DFT results

- Sr3Ga3SbSi2O14 (space group P321), Ge on Sb's site: r²SCAN with HSE06 band edges (remark: further charges may be stable) zero-phonon line for electron capture in charge state 0 3.66 eV, relaxation energy for electron capture in charge state 0 1.53 eV, average vibrational quantum for electron capture by a centre of charge 0 58 meV, S (Huang–Rhys, lower bound) for e⁻ capture at q = 0 26.2, classical ΔE_b for nonradiative electron capture at charge 0 0.74 eV, peak photon energy emitted if electron capture by the 0 charge state is radiative 2.13 eV
- Sr2GaNbO6 (space group I4/m), F on O's site, site 8h at 0.22 0.28 0: r²SCAN with HSE06 band edges (remark: further charges may be stable) ZPL for capture of a valence-band hole (initial charge state 0) 4.00 eV, lattice relaxation energy for hole capture by the 0 charge state 0.97 eV, mean energy of the phonons coupled to hole capture by a centre of charge 0 80 meV, Huang–Rhys factor (lower bound) for hole capture in the 0 charge state 12.0, classical barrier for nonradiative hole capture in charge state 0 2.37 eV, E_em (radiative h⁺ capture, initial charge 0) 3.03 eV
- LiNbCl6 (space group R-3), lithium vacancy (V_Li): r²SCAN+rVV10 with HSE06 band edges (remark: The perfect crystal gains by a distortion that a defect or a carrier set off in another calculation, so it is probably unstable at 0 K, and these numbers are for the undistorted form) zero-phonon line for electron capture in charge state 0 2.21 eV, relaxation energy for electron capture in charge state 0 1.34 eV, average vibrational quantum for electron capture by a centre of charge 0 28 meV, S (Huang–Rhys, lower bound) for e⁻ capture at q = 0 48.0, classical ΔE_b for nonradiative electron capture at charge 0 0.14 eV, peak photon energy emitted if electron capture by the 0 charge state is radiative 0.87 eV
- Bi10Mo3O24 (space group C2), carbon replacing oxygen (C_O), multiplicity 4, Wyckoff letter c, fractional position 0.18, 0.14, 0.84: r²SCAN with HSE06 band edges (remark: further charges may be stable) zero-phonon line for electron capture in charge state +3 2.01 eV, relaxation energy for electron capture in charge state +3 1.85 eV
- YAl3N4 (space group Cm), nitrogen vacancy (V_N), at (0.57, 0, 0.27), Wyckoff 2a: DD-RSH-CAM (remark: further charges may be stable) zero-phonon line for electron capture in charge state +2 2.43 eV, relaxation energy for electron capture in charge state +2 0.80 eV, average vibrational quantum for electron capture by a centre of charge +2 50 meV, S (Huang–Rhys, lower bound) for e⁻ capture at q = +2 15.9, classical ΔE_b for nonradiative electron capture at charge +2 0.82 eV, peak photon energy emitted if electron capture by the +2 charge state is radiative 1.63 eV
- YGaS3 (space group Ama2), antisite gallium on the sulfur sublattice (Ga_S), Wyckoff 4b, (x, y, z) = (0.25, 0.07, 0.71): r²SCAN+rVV10 with HSE06 band edges ZPL for capture of a valence-band hole (initial charge state +2) 1.59 eV, lattice relaxation energy for hole capture by the +2 charge state 1.49 eV
- ZnCN2 (space group I-42d), Si on N's site: DFT-HSE06 (remark: further charges may be stable) zero-phonon line for electron capture in charge state 0 2.07 eV, relaxation energy for electron capture in charge state 0 0.91 eV, average vibrational quantum for electron capture by a centre of charge 0 90 meV, classical ΔE_b for nonradiative electron capture at charge 0 0.37 eV, peak photon energy emitted if electron capture by the 0 charge state is radiative 1.16 eV, emission linewidth at room temperature for electron capture by the 0 charge state 0.69 eV
- La2Pd2O5 (space group P4_2/m), oxygen self-interstitial (O_i): r²SCAN with HSE06 band edges (remark: further charges may be stable) ZPL for capture of a valence-band hole (initial charge state -1) 1.83 eV, lattice relaxation energy for hole capture by the -1 charge state 0.56 eV, mean energy of the phonons coupled to hole capture by a centre of charge -1 55 meV, Huang–Rhys factor (lower bound) for hole capture in the -1 charge state 10.2, classical barrier for nonradiative hole capture in charge state -1 0.72 eV, E_em (radiative h⁺ capture, initial charge -1) 1.27 eV
- Al2Se3 (space group Cc), antisite selenium on the aluminum sublattice (Se_Al), at (0, 0.07, 0), Wyckoff 4a: r²SCAN with HSE06 band edges (remark: further charges may be stable) ZPL for capture of a valence-band hole (initial charge state -3) 1.79 eV, lattice relaxation energy for hole capture by the -3 charge state 0.34 eV, mean energy of the phonons coupled to hole capture by a centre of charge -3 29 meV, Huang–Rhys factor (lower bound) for hole capture in the -3 charge state 11.8, classical barrier for nonradiative hole capture in charge state -3 1.54 eV, E_em (radiative h⁺ capture, initial charge -3) 1.45 eV
- α-Sr3(PO4)2, chlorine replacing oxygen (Cl_O), multiplicity 6, Wyckoff letter c, fractional position 0, 0, 0.33: r²SCAN with HSE06 band edges ZPL for capture of a valence-band hole (initial charge state -1) 4.57 eV, lattice relaxation energy for hole capture by the -1 charge state 2.14 eV, mean energy of the phonons coupled to hole capture by a centre of charge -1 75 meV, Huang–Rhys factor (lower bound) for hole capture in the -1 charge state 28.5, classical barrier for nonradiative hole capture in charge state -1 0.69 eV, E_em (radiative h⁺ capture, initial charge -1) 2.43 eV
- 2H-WS2 (space group P6_3/mmc), hydrogen interstitial (H_i): DFT-HSE06 ZPL for capture of a valence-band hole (initial charge state 0) 1.08 eV, lattice relaxation energy for hole capture by the 0 charge state 0.72 eV, mean energy of the phonons coupled to hole capture by a centre of charge 0 51 meV, Huang–Rhys factor (lower bound) for hole capture in the 0 charge state 14.1, classical barrier for nonradiative hole capture in charge state 0 0.05 eV
- InAlSb2 (space group R3m), O on Sb's site, site 3a at 0 0 0.62: r²SCAN+rVV10 with HSE06 band edges zero-phonon line for electron capture in charge state +1 0.77 eV, relaxation energy for electron capture in charge state +1 0.13 eV, average vibrational quantum for electron capture by a centre of charge +1 25 meV, S (Huang–Rhys, lower bound) for e⁻ capture at q = +1 5.2, classical ΔE_b for nonradiative electron capture at charge +1 0.83 eV, peak photon energy emitted if electron capture by the +1 charge state is radiative 0.65 eV
- tetragonal ZnF2, fluorine self-interstitial (F_i): r²SCAN with HSE06 band edges zero-phonon line for electron capture in charge state 0 4.29 eV, relaxation energy for electron capture in charge state 0 2.53 eV, peak photon energy emitted if electron capture by the 0 charge state is radiative 1.76 eV, emission linewidth at room temperature for electron capture by the 0 charge state 0.99 eV
- NaLaGa4S8 (space group Fddd), magnesium replacing gallium (Mg_Ga), 32h site at (0.09, 0.3, 0.25): r²SCAN with HSE06 band edges zero-phonon line for electron capture in charge state 0 2.57 eV, relaxation energy for electron capture in charge state 0 0.65 eV, average vibrational quantum for electron capture by a centre of charge 0 27 meV, S (Huang–Rhys, lower bound) for e⁻ capture at q = 0 24.4, classical ΔE_b for nonradiative electron capture at charge 0 1.41 eV, peak photon energy emitted if electron capture by the 0 charge state is radiative 1.92 eV
- AgCuAl2Te4 (space group I-42m), tellurium self-interstitial (Te_i): r²SCAN+rVV10 with HSE06 band edges zero-phonon line for electron capture in charge state +1 1.04 eV, relaxation energy for electron capture in charge state +1 0.07 eV, peak photon energy emitted if electron capture by the +1 charge state is radiative 0.97 eV, emission linewidth at room temperature for electron capture by the +1 charge state 0.14 eV
- BaSr2AlO4F (space group I4/mcm), nickel replacing aluminum (Ni_Al): r²SCAN with HSE06 band edges zero-phonon line for electron capture in charge state 0 3.42 eV, relaxation energy for electron capture in charge state 0 1.08 eV, average vibrational quantum for electron capture by a centre of charge 0 66 meV, S (Huang–Rhys, lower bound) for e⁻ capture at q = 0 16.4, classical ΔE_b for nonradiative electron capture at charge 0 1.26 eV, peak photon energy emitted if electron capture by the 0 charge state is radiative 2.34 eV
- La6MoO12 (space group R-3), interstitial O: r²SCAN with HSE06 band edges ZPL for capture of a valence-band hole (initial charge state -1) 2.16 eV, lattice relaxation energy for hole capture by the -1 charge state 2.08 eV
- MgCN2 (space group P6_3/mmc), sulfur replacing nitrogen (S_N): r²SCAN with HSE06 band edges ZPL for capture of a valence-band hole (initial charge state 0) 2.70 eV, lattice relaxation energy for hole capture by the 0 charge state 1.91 eV, mean energy of the phonons coupled to hole capture by a centre of charge 0 79 meV, classical barrier for nonradiative hole capture in charge state 0 0.08 eV
- Ba2InO3F (space group P4/nmm), barium vacancy (V_Ba), multiplicity 2, Wyckoff letter c, fractional position 0.25, 0.25, 0.38: r²SCAN with HSE06 band edges (remark: further charges may be stable) zero-phonon line for electron capture in charge state -1 2.85 eV, relaxation energy for electron capture in charge state -1 1.02 eV, average vibrational quantum for electron capture by a centre of charge -1 43 meV, S (Huang–Rhys, lower bound) for e⁻ capture at q = -1 23.9, classical ΔE_b for nonradiative electron capture at charge -1 0.82 eV, peak photon energy emitted if electron capture by the -1 charge state is radiative 1.83 eV
- Sr6SeS5 (space group C2/m), sulfur vacancy (V_S), on the 4g position, fractional coordinates 0, 0.33, 0: r²SCAN+rVV10 with HSE06 band edges (remark: further charges may be stable) zero-phonon line for electron capture in charge state +2 1.78 eV, relaxation energy for electron capture in charge state +2 0.52 eV, average vibrational quantum for electron capture by a centre of charge +2 21 meV, S (Huang–Rhys, lower bound) for e⁻ capture at q = +2 24.4, classical ΔE_b for nonradiative electron capture at charge +2 0.78 eV, peak photon energy emitted if electron capture by the +2 charge state is radiative 1.27 eV
- NaVO2F2 (space group P21), interstitial F: r²SCAN with HSE06 band edges zero-phonon line for electron capture in charge state 0 2.28 eV, classical ΔE_b for nonradiative electron capture at charge 0 0.03 eV
- NaAgZnF4 (space group Imma), oxygen replacing fluorine (O_F), 8h site at (0, 0.05, 0.24): r²SCAN with HSE06 band edges (remark: further charges may be stable) ZPL for capture of a valence-band hole (initial charge state -1) 1.92 eV, lattice relaxation energy for hole capture by the -1 charge state 0.70 eV, classical barrier for nonradiative hole capture in charge state -1 0.52 eV, E_em (radiative h⁺ capture, initial charge -1) 1.21 eV
- Pb5ZrTi4O15 (space group Cmm2), Zr vacancy: r²SCAN with HSE06 band edges (remark: further charges may be stable) zero-phonon line for electron capture in charge state 0 2.27 eV, relaxation energy for electron capture in charge state 0 1.03 eV, average vibrational quantum for electron capture by a centre of charge 0 115 meV, classical ΔE_b for nonradiative electron capture at charge 0 0.38 eV, peak photon energy emitted if electron capture by the 0 charge state is radiative 1.24 eV, emission linewidth at room temperature for electron capture by the 0 charge state 0.82 eV
- SrMgSbF (space group P4/nmm), carbon replacing antimony (C_Sb): r²SCAN with HSE06 band edges ZPL for capture of a valence-band hole (initial charge state -1) 0.97 eV, lattice relaxation energy for hole capture by the -1 charge state 0.44 eV, mean energy of the phonons coupled to hole capture by a centre of charge -1 31 meV, Huang–Rhys factor (lower bound) for hole capture in the -1 charge state 14.1, classical barrier for nonradiative hole capture in charge state -1 0.15 eV, E_em (radiative h⁺ capture, initial charge -1) 0.52 eV